First-principles data

- CaAg3Ga2 in Cmmm, +1% biaxial strain in the (001) plane: DFT-PBEsol lowest optical-branch frequency at the BZ center (negative for an imaginary mode) 48.54 cm-1
- Mg₃Nb₂O₈ in #12, -1.5% uniaxial strain along [001]: MACE-MPA-0 (machine-learned potential) lowest optical-branch frequency at the BZ center (negative for an imaginary mode) 113.9 cm-1
- Cu₂CdSnSe₂Te₂ in #42: DFT-PBEsol lowest optical-branch frequency at the BZ center (negative for an imaginary mode) 42.06 cm-1, mean phonon thermal conductivity κ_ph at a temperature of 300 K 4.246 W/(m K), mean phonon thermal conductivity κ_ph at 300 K, excluding phonon-isotope scattering 4.292 W/(m K)
- HfMoSi₂C₄ in #156: SOGGA11 lowest optical-branch frequency at the BZ center (negative for an imaginary mode) 36.33 cm-1
- Ca₂LaTaO₆ in #148, +1.6% biaxial strain in the (0001) plane: DFT-PBEsol lowest optical-branch frequency at the BZ center (negative for an imaginary mode) 117.7 cm-1, ⟨ε_∞⟩ 4.434, direction-averaged n(0) 2.106, n_e − n_o -0.018
- LaLuV₂O₈ in #119, on the lattice of LuInV2O8: DFT-PBEsol lowest optical-branch frequency at the BZ center (negative for an imaginary mode) -125.6 cm-1
- Ba₄MgSe₅ in #166: DFT-r2SCAN lowest optical-branch frequency at the BZ center (negative for an imaginary mode) 38.79 cm-1, ⟨ε_∞⟩ 5.144, direction-averaged n(0) 2.268, n_e − n_o 0.004
- GaSiO3 in P-31m, +0.75% shear strain between [0001] and [11-20]: DFT-r2SCAN lowest optical-branch frequency at the BZ center (negative for an imaginary mode) 189.8 cm-1, ⟨ε_∞⟩ 3.303, direction-averaged n(0) 1.817
- HfIrGe in #187: DFT-HSE06 lowest optical-branch frequency at the BZ center (negative for an imaginary mode) 104.9 cm-1
- AuSnSb in #198: DFT-PBEsol lowest optical-branch frequency at the BZ center (negative for an imaginary mode) 45.27 cm-1
- BaAu in #166: DFT-r2SCAN (remark: doubtful) lowest optical-branch frequency at the BZ center (negative for an imaginary mode) 41.83 cm-1
- Fr₂CdTe₂ in #72: DFT-PBEsol lowest optical-branch frequency at the BZ center (negative for an imaginary mode) 30.66 cm-1, ⟨ε_∞⟩ 5.151, direction-averaged n(0) 2.270
- MgRh2B2 in I4/mmm: MACE-MPA-0 (machine-learned potential) lowest optical-branch frequency at the BZ center (negative for an imaginary mode) 133.4 cm-1
- In2AlNSb2 in P3m1: PET-OMat-S (machine-learned potential) lowest optical-branch frequency at the BZ center (negative for an imaginary mode) 26.30 cm-1
- orthorhombic perovskite strontium zirconate in #62: DFT-r2SCAN lowest optical-branch frequency at the BZ center (negative for an imaginary mode) 95.34 cm-1, ⟨ε_∞⟩ 4.246, direction-averaged n(0) 2.061
- GaAl3As3Bi in R3m: DFT-PBEsol lowest optical-branch frequency at the BZ center (negative for an imaginary mode) 57.92 cm-1, mean phonon thermal conductivity κ_ph at a temperature of 300 K 19.26 W/(m K), κ_lat ⊥ c at 300 K 18.96 W/(m K), κ_ph ∥ c at 300 K 19.86 W/(m K), mean phonon thermal conductivity κ_ph at 300 K, excluding phonon-isotope scattering 19.35 W/(m K)